First-principles data

* ZrH₃ (R-3c, no. 167): r2SCAN cell volume V (hexagonal axes) 179.8 Å³, number of atoms in the cell 24
* NiO (R-3m, no. 166): PBEsol+U unit cell volume (hexagonal axes) 51.84 Å³, number of formula units Z 3
* CsLaGe₂O₆ (P4/mmm, no. 123): r2SCAN unit cell volume 119.7 Å³, number of formula units Z 1, volume per atom 11.97 Å³
* Sr₂TiTaO₆ (I4/m, no. 87): PBE (remark: doubtful) unit cell volume 256.7 Å³, number of formula units Z 2
* PdHfTe₂ (P2₁/c, no. 14): r2SCAN+rVV10 conventional cell volume (16 atoms) 429.8 Å³
* BeCd₂Zn₂Te₅ (Imm2, no. 44): r2SCAN unit-cell volume (20 atoms) 596.7 Å³, volume per atom 29.84 Å³
* Li₂SbNbO₆ (P4/m, no. 83): PBEsol cell volume V (10 atoms) 112.2 Å³
* TaNiIr2 (Pmma): r2SCAN volume of the unit cell 223.7 Å³, number of formula units Z 4, volume per atom 13.98 Å³
* HoVRu₅Ge₂ (P4/mmm, no. 123): PBE cell volume V (Z = 1) 142.1 Å³
* Lu2S2ICl (P2/c): r2SCANh conventional cell volume 393.0 Å³, number of atoms in the cell 12
* Nb3Ag2 (I4/mmm): PET-MAD-S 1.6 (machine-learned potential) unit-cell volume (10 atoms) 177.2 Å³
* ZnMoO4 (P2/c): PET-OMAD-S (machine-learned potential) unit cell volume 130.1 Å³, number of atoms in the cell 12